HSE06+D3 run on orthorhombic NaBF₄ finished: cell volume (Z = 4) = 281.8 Å³
PBEsol run on LiHgP (F4̄3m, No. 216) finished: cell volume = 222.8 Å³, number of atoms in the cell = 12, volume per atom = 18.57 Å³
PET-OMat-S (machine-learned potential) run on PdAu₇ (Fm3̄m, No. 225) finished: cell volume = 562.2 Å³, number of formula units Z = 4
LDA run on CsCuC₂ (P4₂/mmc, No. 131) finished: cell volume (8 atoms) = 203.2 Å³, volume per atom = 25.40 Å³
PBE run on Mg₃Sb₂P₄ (P4̄3m, No. 215) finished: cell volume (9 atoms) = 233.8 Å³, volume per atom = 25.98 Å³
PBE run on Ba₃Cr₂O₈ (R3̄m, No. 166) finished: cell volume (hexagonal axes, Z = 3) = 626.7 Å³
PET-OMat-S (machine-learned potential) run on Ga₄Al₂PAs₅ (Cm, No. 8) finished: cell volume = 557.2 Å³, number of atoms in the cell = 24
rVV10 run on CClF₃ (Cmc2₁, No. 36) (remark: doubtful: two programs disagree under rVV10) finished: cell volume (20 atoms) = 311.0 Å³
r²SCAN run on VCr₄Al₂C₃ (R3̄m, No. 166) finished: cell volume (hexagonal axes) = 327.0 Å³, number of formula units Z = 3
EAM (force field) run on theta-Al₂Cu (I4/mcm, No. 140) finished: cell volume (Z = 4) = 189.0 Å³
PET-OMAD-S (machine-learned potential) run on Cu₂AgAl₃O₆ (C2/m, No. 12) finished: cell volume = 246.3 Å³, number of atoms in the cell = 24
GFN1-xTB (tight binding) run on ordered Hf₀.₂₅Zr₀.₇₅S₂ (I4̄2m, No. 121) finished: cell volume = 504.8 Å³, number of atoms in the cell = 24
rVV10 run on Cu₂SO₄ (Fddd, No. 70) finished: cell volume (Z = 8) = 723.7 Å³
r²SCAN run on LaSm₂SbO₇ (Cmcm, No. 63) finished: cell volume = 636.2 Å³, number of atoms in the cell = 44
r²SCAN run on WFe₅Ir₆ (Immm, No. 71) finished: cell volume (Z = 2) = 325.9 Å³
PET-OMat-S (machine-learned potential) run on AlSiP (Cm, No. 8) finished: cell volume = 249.8 Å³, number of atoms in the cell = 12, volume per atom = 20.82 Å³
r2SCAN+rVV10 run on RuBr₃F (P2/c, No. 13) finished: cell volume (20 atoms) = 586.6 Å³
r2SCAN+D4 run on Nb4S (P4/nmm) finished: cell volume (10 atoms) = 175.2 Å³
rVV10 run on CH₃Br (Cmc2₁, No. 36) finished: cell volume = 255.0 Å³, number of atoms in the cell = 20
r²SCAN run on KTh₂(PO₄)₃ (C2/c, No. 15) finished: cell volume = 969.1 Å³, number of atoms in the cell = 72
PBEsol run on Pb₂LiCuS₂F₂ (P4̄m2, No. 115) finished: cell volume (Z = 1) = 133.9 Å³
PBEsol run on ReIr₃ (P6₃/mmc, No. 194) finished: cell volume (Z = 2) = 112.8 Å³
PET-OMat-S (machine-learned potential) run on zincblende CdSe finished: cell volume = 239.2 Å³, number of atoms in the cell = 8
SCAN+rVV10 run on TaNiSi4 (R-3m) finished: cell volume (hexagonal axes) = 261.3 Å³, number of formula units Z = 3, volume per atom = 14.52 Å³